Task: estimate the r2SCAN+rVV10 result for skippenite (Bi2Se2Te) (space group R-3m, No. 166).
Answer: cell volume (hexagonal axes) 462.6 Å³ and number of formula units Z 3

Q: What does DFT-r2SCAN give for ScTiIr2 (space group Cmmm, No. 65)?
A: The cell volume (8 atoms) is 125.5 Å³ and the volume per atom is 15.69 Å³.